First-principles data

At the LDA level, TaVGe [I4/mmm] shows a formation energy of -0.40 eV per atom.